Computed values

1. BaLiRbF₄ (space group Cmcm, no. 63): r²SCAN energy above hull 22 meV/atom, cohesive energy 4.63 eV/atom, density 4.62 g/cm³
2. CdMgTe₂ (space group P-4m2, no. 115): r²SCAN+rVV10 energy above hull 3 meV/atom, cohesive energy 2.81 eV/atom, density 4.79 g/cm³, formation energy with spin-orbit coupling -0.762 eV/atom
3. GaBr₂F (space group Pnna, no. 52): r²SCAN+rVV10 energy above hull 60 meV/atom, cohesive energy 3.25 eV/atom, density 3.63 g/cm³
4. SrTlSeI (space group R3m, no. 160): r²SCAN+rVV10 energy above hull 66 meV/atom, cohesive energy 3.60 eV/atom, density 5.67 g/cm³, formation energy with spin-orbit coupling -1.449 eV/atom
5. PbBaNa₂Br₆ (space group R3, no. 146): r²SCAN+rVV10 energy above hull 57 meV/atom, cohesive energy 3.39 eV/atom, density 4.31 g/cm³, formation energy with spin-orbit coupling -1.715 eV/atom
6. AgCO₂N₆ (space group P2/c, no. 13): r²SCAN energy above hull 772 meV/atom, cohesive energy 4.14 eV/atom, density 3.22 g/cm³
7. NiK₂S₂ (space group Immm, no. 71): r²SCAN energy above hull 0.0 meV/atom, cohesive energy 3.48 eV/atom, density 2.95 g/cm³
8. VLiCs₂S₄ (space group Fddd, no. 70): r²SCAN+rVV10 energy above hull 0.0 meV/atom, cohesive energy 3.97 eV/atom, density 3.13 g/cm³
9. C20H28CoNa2O26 (space group P-1): r²SCAN+U+rVV10 energy above hull 89 meV/atom, density 1.85 g/cm³
10. TmErO₂Se (space group P2₁/m, no. 11): r²SCAN (remark: 4f levels left out) energy above hull 0.0 meV/atom, density 8.38 g/cm³
11. CdAg₂SiSe₄ (space group I-42m, no. 121): r²SCAN+rVV10 energy above hull 30 meV/atom, cohesive energy 3.32 eV/atom, density 5.52 g/cm³
12. Fr₂C₂O₄·H₂O (space group C2/c, no. 15): r²SCAN energy above hull 45 meV/atom, density 4.78 g/cm³, formation energy with spin-orbit coupling -1.471 eV/atom
13. K2MgGeSe4 (space group I-42m): r²SCAN+rVV10 energy above hull 0.0 meV/atom, cohesive energy 3.46 eV/atom, density 3.86 g/cm³
14. Fe₂CdTlI₈ (space group P1, no. 1): r²SCAN+U+rVV10 energy above hull 94 meV/atom, density 5.02 g/cm³, formation energy with spin-orbit coupling -0.401 eV/atom
15. NaNO (space group P2₁/c, no. 14): r²SCAN energy above hull 72 meV/atom, cohesive energy 3.72 eV/atom, density 2.54 g/cm³; vs experimental value: NaNO (phase not stated): density = 2.466 g/cm³ (303 K)
16. YFrTe₂ (space group R-3m, no. 166): r²SCAN+rVV10 energy above hull 0.0 meV/atom, density 5.92 g/cm³, formation energy with spin-orbit coupling -1.627 eV/atom
17. PtCo₂K₂O₆ (space group C2/m, no. 12): r²SCAN+U energy above hull 0.0 meV/atom, density 5.90 g/cm³, formation energy with spin-orbit coupling -1.329 eV/atom
18. Ru2Ge3 (space group Pbcn): r²SCAN energy above hull 0.0 meV/atom, cohesive energy 5.17 eV/atom, density 9.19 g/cm³; vs experimental value: density = 9.23 g/cm³ (orthorhombic Ru2Ge3 type, X-ray density)
19. Cu2MnGeSe4 (space group Pmn21): r²SCAN energy above hull 12 meV/atom, cohesive energy 3.58 eV/atom, density 5.30 g/cm³; vs experimental value: density = 5.27 g/cm³ (orthorhombic, experimental density)
20. CrP₂O₈ (space group C2/c, no. 15): r²SCAN energy above hull 139 meV/atom, cohesive energy 4.92 eV/atom, density 2.85 g/cm³
21. MnSbSe₂Br (space group Pnma, no. 62): r²SCAN+rVV10 energy above hull 0.0 meV/atom, cohesive energy 3.34 eV/atom, density 5.48 g/cm³, formation energy with spin-orbit coupling -0.707 eV/atom
22. Cs₂PdN₄O₁₂ (space group P2₁/c, no. 14): r²SCAN energy above hull 0.0 meV/atom, cohesive energy 3.82 eV/atom, density 3.10 g/cm³
23. TmErF₆ (space group Fm-3m, no. 225): r²SCAN (remark: 4f levels left out) energy above hull 99 meV/atom, density 4.78 g/cm³
24. PaAlSr₂O₆ (space group P2₁/c, no. 14): r²SCAN energy above hull 39 meV/atom, cohesive energy 6.54 eV/atom, density 6.61 g/cm³, formation energy with spin-orbit coupling -3.488 eV/atom